{"formula": "CsBS3O11", "sg": "P21/c", "xc": "r²SCAN shifted to the HSE06 gap", "onset of direct absorption at 1 per μm [eV]": 8.53, "calculated onset above band gap [eV]": 0.59, "onset of direct absorption at 10 per μm [eV]": 9.15, "direct absorption at 589 nm [per μm]": 0.00, "efficiency of an ideal solar cell 0.5 μm thick by direct absorption [%]": 0.0}